Computed values

We ran r2SCAN meta-GGA on IrRh$_3$La$_2$P$_4$ (P-4m2, no. 115) and found that its heat of formation is -1.2 eV atom⁻¹.